First-principles data

With r2SCAN+U, we obtain for LiCoFeO₄ [Imma] a Bader partial charge averaged over Li sites of 0.90 e, a Bader partial charge averaged over Co sites of 1.50 e, a Bader partial charge averaged over Fe sites of 1.83 e and a Bader partial charge averaged over O sites of -1.06 e.
With DFT-r2SCAN, we obtain for HfTaV₂Ge₂ [P4mm] a Bader partial charge averaged over Hf sites of 1.43 e, a Bader partial charge averaged over Ta sites of 0.74 e, a Bader partial charge averaged over V sites of 0.57 e and a Bader partial charge averaged over Ge sites of -1.66 e.
Calculations on InSn₂Se₃ [Immm] with r2SCAN+rVV10 yield a Bader partial charge averaged over In sites of 0.86 e, a Bader partial charge averaged over Sn sites of 0.92 e and a Bader partial charge averaged over Se sites of -0.90 e.
Calculations on CoSb₃(PO₄)₆ [P1] with r2SCAN+U yield a Bader partial charge averaged over Co sites of 1.95 e, a Bader partial charge averaged over Sb sites of 3.31 e, a Bader partial charge averaged over P sites of 3.91 e and a Bader partial charge averaged over O sites of -1.47 e.
Calculations on Ba₄PtAu [C2/c] with r2SCAN+rVV10 yield a Bader partial charge averaged over Ba sites of 0.82 e, a Bader partial charge averaged over Pt sites of -1.79 e and a Bader partial charge averaged over Au sites of -1.49 e.
Calculations on LaPtGe [P6̄m2] with DFT-r2SCAN yield a Bader partial charge averaged over La sites of 1.66 e, a Bader partial charge averaged over Pt sites of -1.31 e and a Bader partial charge averaged over Ge sites of -0.35 e.
With r2SCAN+U, we obtain for KNpVCl₆ [P3̄1c] a Bader partial charge averaged over K sites of 0.88 e, a Bader partial charge averaged over Np sites of 2.11 e, a Bader partial charge averaged over V sites of 1.46 e and a Bader partial charge averaged over Cl sites of -0.74 e.
Calculations on Ag₁₀Ge₃S₁₁ [P1̄] with DFT-r2SCAN yield a Bader partial charge averaged over Ag sites of 0.42 e, a Bader partial charge averaged over Ge sites of 1.41 e and a Bader partial charge averaged over S sites of -0.77 e.
With DFT-r2SCAN, we obtain for ScCu₄Sn [F4̄3m] a Bader partial charge averaged over Sc sites of 1.54 e, a Bader partial charge averaged over Cu sites of -0.34 e and a Bader partial charge averaged over Sn sites of -0.19 e.
With DFT-r2SCAN, we obtain for ordered In₀.₅Al₀.₅P [P4̄m2] a Bader partial charge averaged over In sites of 0.96 e, a Bader partial charge averaged over Al sites of 2.17 e and a Bader partial charge averaged over P sites of -1.57 e.
With DFT-r2SCAN, we obtain for V6PtAu [Pm-3] a Bader partial charge averaged over V sites of 0.73 e, a Bader partial charge averaged over Pt sites of -2.30 e and a Bader partial charge averaged over Au sites of -2.05 e.
Calculations on Ag₉Au₂Sb [P4/mmm] with DFT-r2SCAN yield a Bader partial charge averaged over Ag sites of 0.08 e, a Bader partial charge averaged over Au sites of -0.36 e and a Bader partial charge averaged over Sb sites of 0.00 e.
Calculations on MgRhGa₂ [P2₁/c] with DFT-r2SCAN yield a Bader partial charge averaged over Mg sites of 1.58 e, a Bader partial charge averaged over Rh sites of -1.59 e and a Bader partial charge averaged over Ga sites of 0.00 e.
With DFT-r2SCAN, we obtain for CaLaPd₂ [Pmc2₁] a Bader partial charge averaged over Ca sites of 1.34 e, a Bader partial charge averaged over La sites of 1.39 e and a Bader partial charge averaged over Pd sites of -1.37 e.
With r2SCAN+rVV10, we obtain for Rb₃LaAc₂Te₆ [C2/m] a Bader partial charge averaged over Rb sites of 0.79 e, a Bader partial charge averaged over La sites of 1.78 e, a Bader partial charge averaged over Ac sites of 1.92 e and a Bader partial charge averaged over Te sites of -1.33 e.
Calculations on HfRh₄Zn₂Sn [P4/mmm] with DFT-r2SCAN yield a Bader partial charge averaged over Hf sites of 1.75 e, a Bader partial charge averaged over Rh sites of -0.81 e, a Bader partial charge averaged over Zn sites of 0.38 e and a Bader partial charge averaged over Sn sites of 0.73 e.
Calculations on Y3Rh2Cu [P4/mmm] with DFT-r2SCAN yield a Bader partial charge averaged over Y sites of 1.59 e, a Bader partial charge averaged over Rh sites of -1.71 e and a Bader partial charge averaged over Cu sites of -1.33 e.
Calculations on CaPd4 [I4/m] with DFT-r2SCAN yield a Bader partial charge averaged over Ca sites of 1.33 e and a Bader partial charge averaged over Pd sites of -0.33 e.
Calculations on Sc₄Rh₇Si₆ [Im3̄m] with DFT-r2SCAN yield a Bader partial charge averaged over Sc sites of 1.67 e, a Bader partial charge averaged over Rh sites of -1.04 e and a Bader partial charge averaged over Si sites of 0.10 e.
With DFT-r2SCAN, we obtain for Mg4MnPt15 [P4/mmm] a Bader partial charge averaged over Mg sites of 1.66 e, a Bader partial charge averaged over Mn sites of 1.13 e and a Bader partial charge averaged over Pt sites of -0.52 e.
With DFT-r2SCAN, we obtain for YPdZnGa₂ [I4̄m2] a Bader partial charge averaged over Y sites of 1.72 e, a Bader partial charge averaged over Pd sites of -0.93 e, a Bader partial charge averaged over Zn sites of -0.06 e and a Bader partial charge averaged over Ga sites of -0.37 e.
Calculations on BaAg₄Ge [Cmcm] with DFT-r2SCAN yield a Bader partial charge averaged over Ba sites of 1.33 e, a Bader partial charge averaged over Ag sites of -0.23 e and a Bader partial charge averaged over Ge sites of -0.41 e.
With DFT-r2SCAN, we obtain for Ca₅MgCu₄ [C2/m] a Bader partial charge averaged over Ca sites of 1.05 e, a Bader partial charge averaged over Mg sites of 1.29 e and a Bader partial charge averaged over Cu sites of -1.64 e.
Calculations on CrSbO₄ (chromium antimonate) [P2₁/c] with r2SCAN+U yield a Bader partial charge averaged over Cr sites of 1.94 e, a Bader partial charge averaged over Sb sites of 3.11 e and a Bader partial charge averaged over O sites of -1.26 e.
With DFT-r2SCAN, we obtain for La4Rh2Ag [Cc] a Bader partial charge averaged over La sites of 1.18 e, a Bader partial charge averaged over Rh sites of -1.77 e and a Bader partial charge averaged over Ag sites of -1.19 e.
With r2SCAN+rVV10, we obtain for C₈H₁₂MnN₂O₄S [Pmc2₁] a Bader partial charge averaged over N sites of -1.17 e, a Bader partial charge averaged over H sites of 0.17 e, a Bader partial charge averaged over Mn sites of 1.54 e, a Bader partial charge averaged over C sites of 0.05 e, a Bader partial charge averaged over O sites of -1.43 e and a Bader partial charge averaged over S sites of 4.05 e.
Calculations on Y7Rh2Se2 [Imm2] with DFT-r2SCAN yield a Bader partial charge averaged over Y sites of 1.30 e, a Bader partial charge averaged over Rh sites of -2.92 e and a Bader partial charge averaged over Se sites of -1.64 e.
With DFT-r2SCAN, we obtain for Ni₂Al₉ [P2₁/c] a Bader partial charge averaged over Ni sites of -4.32 e and a Bader partial charge averaged over Al sites of 0.96 e.
Calculations on Sr₆Ir₂In [Immm] with DFT-r2SCAN yield a Bader partial charge averaged over Sr sites of 1.13 e, a Bader partial charge averaged over Ir sites of -1.98 e and a Bader partial charge averaged over In sites of -2.17 e.
With r2SCAN+rVV10, we obtain for Tl₂MnSnSe₄ [I4̄2m] a Bader partial charge averaged over Tl sites of 0.57 e, a Bader partial charge averaged over Mn sites of 1.11 e, a Bader partial charge averaged over Sn sites of 1.25 e and a Bader partial charge averaged over Se sites of -0.88 e.
Calculations on Pd₅In₃ [Pbam] with DFT-r2SCAN yield a Bader partial charge averaged over Pd sites of -0.43 e and a Bader partial charge averaged over In sites of 0.71 e.
With r2SCAN+rVV10, we obtain for Ba₅Sb₂AsO [Cmc2₁] a Bader partial charge averaged over Ba sites of 1.29 e, a Bader partial charge averaged over Sb sites of -1.71 e, a Bader partial charge averaged over As sites of -1.59 e and a Bader partial charge averaged over O sites of -1.46 e.